Crystal; Space group; Method; Remark; Mixing energy relative to NaHgSe and NaHgTe in the C2/m structure [meV atom⁻¹]
ordered NaHgTe0.5Se0.5; C2/m; HSE06 hybrid DFT; doubtful: it includes the strain energy of another functional's geometry; 3.276